Crystal; Space group; Theory; Result
IrNdSi₃; I4mm, #107; GGA-PBEsol; cell volume (Z = 2) 171.6 Å³
MoPdZn2; P4/mmm; OFR2; "unit cell volume (Z = 1) 56.45 Å³; volume per atom 14.11 Å³"
Cr₂NiPdPt₄; I4/mmm, #139; r²SCAN; "unit-cell volume 227.7 Å³; number of atoms in the cell 16"
InMg₃; P6₃/mmc, #194; LDA; volume of the conventional unit cell (8 atoms) 169.4 Å³